DFT results

Task: estimate the r2SCAN+rVV10 result for C12H16N2O2S (P-1).
Answer: energy above hull 211 meV/atom, cohesive energy 4.64 eV/atom and density 1.42 g/cm³

Task: estimate the r2SCAN+rVV10 result for a neutral vacancy on the Te sublattice in Cd3In2Te6 (C2) (Te-rich).
Answer: formation energy 1.99 eV

Q: What does DFT (r2SCAN) give for BaPoO3 (P21/m)?
A: The hole mass (along a) is 0.14 m_e, the hole mass (along b) is 5.5 m_e and the hole mass (normal to the ab plane) is 24 m_e.

Q: What does DFT (r2SCAN) give for NbRuGa (P63/mmc)?
A: The interband ε2 (3 eV) is 15 and the interband ε2 (5 eV) is 12.

Task: estimate the HISS result for Mg2ZnCo2O5 (Imm2).
Answer: largest spin moment on one atom 2.613 μB

Task: estimate the hybrid DFT (HSE06) result for Cs2PbCo3F12 (P-1).
Answer: sizes of the largest moments within atomic spheres (Co) 3.16 μB and sizes of the largest moments within atomic spheres (F) 0.14 μB

Task: estimate the DFT (r2SCAN) result for Ruddlesden-Popper Sr2TiO4.
Answer: highest phonon frequency 822 cm-1, highest longitudinal phonon frequency at gamma 727 cm-1, mean phonon frequency 300 cm-1, Debye temperature of the mean phonon frequency 575 K, widest phonon gap 7 cm-1 and zero point energy 55.7 meV/atom

Task: estimate the r2SCAN+rVV10 result for BaIn2Ge2As2 (R3m).
Answer: magnetic moment 0.00 μB per atom